{"compound": "AgCu", "space_group": "P4/mmm", "system": "under uniaxial strain of -1% in the [100] direction", "method": "hybrid DFT (HSE06)", "remark": "doubtful", "mean Fermi speed [10⁵ m/s]": 15.08}